Computed values

Q: What does r2SCAN+U give for hexagonal Zn<sub>2</sub>Ni<sub>3</sub>O<sub>8</sub> in P6<sub>3</sub>mc?
A: The vibrational free energy (50 K) is 78 meV/atom, the vibrational free energy (100 K) is 77 meV/atom, the vibrational free energy (200 K) is 71 meV/atom, the vibrational free energy (298 K) is 59 meV/atom, the vibrational free energy (600 K) is -12 meV/atom and the vibrational free energy (1000 K) is -161 meV/atom.

Q: What does DFT (r2SCAN) give for Ca3GeN in Pm-3m?
A: The vibrational free energy (50 K) is 36 meV/atom, the vibrational free energy (100 K) is 33 meV/atom, the vibrational free energy (200 K) is 15 meV/atom, the vibrational free energy (298 K) is -13 meV/atom, the vibrational free energy (600 K) is -140 meV/atom and the vibrational free energy (1000 K) is -367 meV/atom.

Task: estimate the DFT (r2SCAN) result for orthorhombic BiAlO<sub>3</sub> in Pmc2<sub>1</sub>.
Answer: vibrational free energy (50 K) 68 meV/atom, vibrational free energy (100 K) 66 meV/atom, vibrational free energy (200 K) 56 meV/atom, vibrational free energy (298 K) 40 meV/atom, vibrational free energy (600 K) -47 meV/atom and vibrational free energy (1000 K) -218 meV/atom

Q: What does r2SCAN+rVV10 give for NaCl-type LaS?
A: The vibrational free energy (50 K) is 32 meV/atom, the vibrational free energy (100 K) is 28 meV/atom, the vibrational free energy (200 K) is 9 meV/atom, the vibrational free energy (298 K) is -21 meV/atom, the vibrational free energy (600 K) is -154 meV/atom and the vibrational free energy (1000 K) is -391 meV/atom.